Calculated properties

Q: What does r²SCAN give for RbZn2(BO3)Cl2 [R32, rhombohedral] (remark: signs depend on the cell's orientation)?
A: The ionic contribution to the clamped EO tensor element r11 is 0.10 pm/V and the ionic contribution to the clamped EO tensor element r41 is -0.08 pm/V.

Task: estimate the r²SCAN result for zinc-blende magnesium sulphide (remark: signs depend on the cell's orientation).
Answer: ionic contribution to the clamped EO tensor element r41 0.69 pm/V